HfPdZn4 (space group P6/mmm)
functional: r2SCAN meta-GGA
R(450 nm): 44 %
R(550 nm): 53 %
R(633 nm): 53 %
R(650 nm): 53 %

La5Ni2Te (space group I4/mcm)
functional: r2SCAN meta-GGA
R(450 nm): 49 %
R(550 nm): 52 %
R(633 nm): 51 %
R(650 nm): 51 %